K3Ag3Ta2S8 (C2/c) | r2SCAN+rVV10 | electron mass (along b) 3.1 m_e | electron mass (along c) 3.6 m_e | electron mass (normal to the bc plane) 5.7 m_e
InAlSnF6 (Cm) | r2SCAN+rVV10 | electron mass (at 8° from the normal to the ab plane) 0.85 m_e | electron mass (at 8° from a) 1.5 m_e | electron mass (along b) 1.6 m_e
TlCs4Br5 (I4) | r2SCAN+rVV10 | electron mass (along c) 0.25 m_e
BaMnAs2O8 (C2/m) | r2SCAN+U | electron mass (along b) 9.7 m_e | electron mass (along [10−1]) 11 m_e